When cubic CuNiZrSc in No. 216 is calculated with r2SCAN, the energy above the convex hull is 74 meV per atom, the atomization energy per atom is 4.85 eV per atom, the electronic density of states at the Fermi level N(EF) is 0.74 per eV per atom, the unenhanced Sommerfeld coefficient γ is 6.96 mJ/(mol K²) and the density is 6.49 g cm⁻³.

When tetragonal NiLaSb2 in No. 129 ((110) biaxial strain, ε = -0.5%) is calculated with PBEsol+DMFT, the Sommerfeld coefficient γ is 7.028 mJ/(mol K²).

When tetragonal Sn4Cu3IrCa2 in No. 115 is calculated with r2SCAN, the energy above the convex hull is 88 meV per atom, the atomization energy per atom is 3.93 eV per atom, the electronic density of states at the Fermi level N(EF) is 0.45 per eV per atom, the unenhanced Sommerfeld coefficient γ is 10.7 mJ/(mol K²), the density is 7.36 g cm⁻³ and the formation energy with SOC is -0.329 eV per atom.

When W3MoC4 in Cmm2 is calculated with PBEsol+DMFT, the Sommerfeld coefficient γ is 3.176 mJ/(mol K²).